Calculated properties

We ran DFT-LDA on VMnIrCo [Pmmm] and found that its volume of the unit cell (4 atoms) is 46.15 Å³.
We ran r2SCAN meta-GGA on Sc3MgIr4 [R-3m] and found that its unit cell volume (hexagonal axes) is 385.9 Å³ and its number of formula units Z is 3.